| crystal | space group | case | theory | remark | result | lab value |
|---|---|---|---|---|---|---|
| CuTiZr | P4/mmm, No. 123 | - | hybrid DFT (HSE06) | - | calculated band gap 0.00 eV | - |
| W2Mo2C3O2 | R-3m | (10-14) surface | DFT (r2SCAN) | - | surface energy per unit area 3.21 J m-2 | - |
| FeMnSnV | F-43m, No. 216 | - | hybrid DFT (HSE06) | - | wavenumber of the lowest-lying optical phonon at the Brillouin zone centre (negative if imaginary) 179.5 1/cm | - |
| Be3O4Sr | P-62c, No. 190 | Sr-site Li, in the growth that favours it most | r2SCAN with HSE06 band edges | further charges may be stable | energy of defect formation with the Fermi level at the gap centre 0.96 eV | - |
| As3Ba6N | R-3, No. 148 | - | r2SCAN+rVV10 | - | electric field gradient (EFG) Vzz at arsenic nuclei 3.51 ×10²¹ V/m²; asymmetry parameter η of the As EFG tensor 0.62; magnitude of the As quadrupole coupling constant 26.4 MHz; highest ν_NQR(As) 14.0 MHz | - |
| BiCu3S4 | I-42m, No. 121 | Bi–Cu exchange defect, charge: 0 | DFT (r2SCAN) | - | antisite pair formation energy (nearby sites) 0.76 eV | - |
| Ag2Br8Pb3 | C2/m, No. 12 | - | r2SCAN+rVV10 | - | formation energy per atom -0.82 eV/atom | - |
| Ni5P4Ti3 | Pm, No. 6 | - | DFT (r2SCAN) | - | Ti 3d orbital occupancy per atom 3.1; Ti 3d-band center vs. EF (occupied states) -2.68 eV; Ni 3d orbital occupancy per atom 8.8; Ni 3d-band center vs. EF (occupied states) -2.65 eV; P 3p orbital occupancy per atom 3.9; P 3p-band center vs. EF (occupied states) -5.44 eV | - |
| Hf2TiZn5 | I4/mmm, No. 139 | - | DFT (r2SCAN) | - | mean atoms-in-molecules (AIM) charge on Hf 1.00 e; mean atoms-in-molecules (AIM) charge on Ti 1.17 e; mean atoms-in-molecules (AIM) charge on Zn -0.63 e | - |
| pyrite-type PtSb2 | Pa-3, No. 205 | free carriers (electrons) | HSE06+SOC | - | maximum PF/τ at 300 K 11 ×10¹⁰ W/(m K² s); maximum PF/τ at 600 K 36 ×10¹⁰ W/(m K² s); maximum PF/τ at 900 K 72 ×10¹⁰ W/(m K² s) | - |
| NTi3Zn | Pm-3m, No. 221 | dilute solid solution of tellurium | DFT (r2SCAN) | it replaces Zn; with a chemical potential of -0.54 eV for the replaced atom | heat of solution ΔH_sol from the pure element 0.41 eV | - |
| MgSb2(101) | Immm, No. 71 | - | r2SCAN+rVV10 | - | surface energy per unit area 0.41 J m-2 | - |
| Sr2MgCu2 | Immm | - | DFT (r2SCAN) | - | saturation magnetization 0.026 T; spin polarization P at the Fermi energy 11 % | - |
| Fe2Pt8V | C2/m, No. 12 | - | r2SCAN+SOC | - | MAE per unit volume 3.29 MJ/m³; magnetocrystalline energy 1.1 meV per magnetic atom; κ (magnetic hardness) 4.26; theoretical limit of the magnetic energy product (BH)_max 45 kJ/m³; spin magnetization μ₀M 0.48 T | - |
| Br4CsF2RbV | I-4m2, No. 119 | - | hybrid DFT (HSE06) | - | formation energy per atom -2.09 eV/atom | - |
| Li3PaPu3S8 | R-3m, No. 166 | - | DFT (r2SCAN) | - | electron DOS effective mass 16 m0; Nc at 300 K 1.7e+21 cm^-3; CB1–CB2 separation within the CBM spin channel 0.00 eV; energy of the opposite-spin conduction band minimum above the CBM 0.85 eV; effective hole mass 16 m0; hole DOS mass mdh 5.3 m0 | - |
| Fe4Pt5 | I4/mmm, No. 139 | neutral Pt vacancy, Pt-rich | DFT (r2SCAN) | - | E_form 1.63 eV | - |
| MoO6YZn2 | R-3m, No. 166 | - | DFT (r2SCAN) | - | ρ 5.78 g/cm3; energy relative to competing phases 225 meV/atom; cohesive energy Ec 5.17 eV/atom; density of states at the Fermi level 0.20 per eV per atom | - |
| Cs2O4Rb2Ru | C2/m, No. 12 | - | DFT (r2SCAN) | - | magnitude of the Rb quadrupole coupling constant 25.1 MHz; highest ν_NQR(Rb) 14.2 MHz; electric field gradient (EFG) Vzz at ruthenium nuclei 0.78 ×10²¹ V/m²; asymmetry parameter η of the Ru EFG tensor 0.32; magnitude of the Ru quadrupole coupling constant 8.63 MHz; highest ν_NQR(Ru) 2.54 MHz | - |
| Cs2S4SrZn2 | C2/m, No. 12 | - | r2SCAN+SOC | - | valence-band spin splitting 0.00 meV; valence-band spin-splitting coefficient α 0.00 eV Å; CB spin splitting 0.00 meV; spin-splitting coefficient αCB 0.00 eV Å | - |
| CaFH2Rb | P4/mmm, No. 123 | -0.8% uniaxial strain along [100] | DFT-LDA | - | strain energy 0.238 meV/atom; stress along the uniaxial loading direction (positive for tension) -0.615 GPa | - |
| Ag5InSr6 | Immm, No. 71 | - | DFT (r2SCAN) | - | Ag 4d orbital occupancy per atom 9.9; Ag 4d-band center vs. EF (occupied states) -4.83 eV; In 5s orbital occupancy per atom 1.7; In 5s-band center vs. EF (occupied states) -5.15 eV; In 5p orbital occupancy per atom 3.3; In 5p-band center vs. EF (occupied states) -1.02 eV | - |
| anticotunnite Li2S | - | at 300 K | DFT (r2SCAN) | - | lattice thermal conductivity along the a axis 1.9 W/m·K; lattice thermal conductivity along [010] 2.0 W/m·K; LTC along the c-axis 1.8 W/m·K | - |
| ScHf4Rh5 | P4/mmm | - | DFT (r2SCAN) | - | maximum ρλ over the transport axes 8.95 ×10⁻¹⁶ Ω m² | - |
| double perovskite Ba2O6SbY | - | O-site F | r2SCAN with HSE06 band edges | - | ZPL (h⁺ capture at q = -1) 3.81 eV; Franck–Condon relaxation energy on hole trapping by the -1 charge state 1.52 eV; average phonon energy for hole capture in charge state -1 56 meV; lower bound on the electron–phonon coupling strength (Huang–Rhys S) for hole capture at defect charge -1 27.2; classical hole capture barrier (q = -1) 0.87 eV; PL peak position for radiative hole capture by the -1 charge state 2.30 eV | - |
| F6NaRu | R-3, No. 148 | - | DFT (r2SCAN) | - | paramagnetic Curie temperature θp -7.8 K | - |
| O12TeY6 | R-3, No. 148 | O-site Cl, site 18f at 0.04 0.18 0.89, in the growth that favours it most | r2SCAN with HSE06 band edges | - | defect formation energy of the +1 charge state for EF at the valence band edge -0.08 eV; defect formation energy of the 0 charge state for EF at the valence band edge 3.24 eV; defect formation energy of the -1 charge state for EF at the valence band edge 6.04 eV | - |
| Ba2Ag2TeSF2 | P4mm | - | hybrid DFT (HSE06) | - | calculated minimum direct band gap 2.25 eV; calculated electronic band gap Eg with SOC included 2.07 eV; calculated direct band gap with SOC 2.07 eV | - |
| Cs2TlPbBr6 | P21/c | - | r2SCAN+rVV10 | - | DOS at the Fermi level 0.28 per eV per atom | - |
| DyKS2 | R-3m, No. 166 | - | r2SCAN+rVV10 | - | electric field gradient (EFG) Vzz at potassium nuclei -1.88 ×10²¹ V/m²; asymmetry parameter η of the K EFG tensor 0.00; magnitude of the K quadrupole coupling constant 2.74 MHz; highest ν_NQR(K) 1.37 MHz; electric field gradient (EFG) Vzz at sulfur nuclei -0.048 ×10²¹ V/m²; asymmetry parameter η of the S EFG tensor 0.00 | - |
| Na2O6SiU | I41/acd, No. 142 | - | DFT (r2SCAN) | - | hull distance 49 meV/atom; cohesive energy Ec 5.78 eV/atom; ρ 4.87 g/cm3; formation energy with SOC -2.862 eV/atom | density = 4.85 g/cm³ (single crystal) |
| CPd2V2 | R-3m, No. 166 | - | DFT (r2SCAN) | - | total magnetic moment per atom 0.07 Bohr magnetons per atom | - |